First-principles data

| compound | symmetry | functional | result |
|---|---|---|---|
| C6H6Br3N | #11 | r2SCAN+rVV10 | electron occupation of the 4p subshell per bromine atom 5.2; barycentre of the filled part of the Br 4p band referenced to the valence band edge Ev -1.73 eV |
| Ca3Pt2Zn3 | Pnma | r2SCAN | electron occupation of the 5d subshell per platinum atom 9.5; occupied Pt 5d band center relative to the Fermi level -3.21 eV; electron occupation of the 3d subshell per zinc atom 10; occupied Zn 3d band center relative to the Fermi level -7.31 eV |
| Sn2RuY5 | #62 | r2SCAN | electron occupation of the 5p subshell per tin atom 3.3; occupied Sn 5p band center relative to the Fermi level -2.03 eV |
| AuPdSrBa | #38 | r2SCAN | electron occupation of the 5p subshell per barium atom 6.0; occupied Ba 5p band center relative to the Fermi level -14.06 eV; electron occupation of the 4d subshell per palladium atom 9.7; occupied Pd 4d band center relative to the Fermi level -2.51 eV; electron occupation of the 5d subshell per gold atom 9.8; occupied Au 5d band center relative to the Fermi level -4.79 eV |
| CuBiBaTe3 | #11 | r2SCAN+rVV10 | electron occupation of the 5p subshell per barium atom 6.0; barycentre of the filled part of the Ba 5p band referenced to the valence band edge Ev -13.89 eV; electron occupation of the 6s subshell per bismuth atom 2.0; barycentre of the filled part of the Bi 6s band referenced to the valence band edge Ev -11.22 eV; electron occupation of the 6p subshell per bismuth atom 2.5; electron occupation of the 3d subshell per copper atom 9.9 |
| LiLaCe2N4 | Cmcm | r2SCAN | electron occupation of the 4f subshell per cerium atom 0.9; barycentre of the filled part of the Ce 4f band referenced to the valence band edge Ev -0.92 eV; electron occupation of the 2p subshell per nitrogen atom 3.9; barycentre of the filled part of the N 2p band referenced to the valence band edge Ev -1.50 eV |
| Ga4Au3Ca | #123 | r2SCAN | electron occupation of the 5d subshell per gold atom 9.6; occupied Au 5d band center relative to the Fermi level -5.33 eV; electron occupation of the 4s subshell per gallium atom 1.3; occupied Ga 4s band center relative to the Fermi level -6.30 eV; electron occupation of the 4p subshell per gallium atom 2.2; occupied Ga 4p band center relative to the Fermi level -3.80 eV |
| Pd4YGe12 | #204 | r2SCAN | electron occupation of the 4p subshell per germanium atom 2.6; occupied Ge 4p band center relative to the Fermi level -3.18 eV |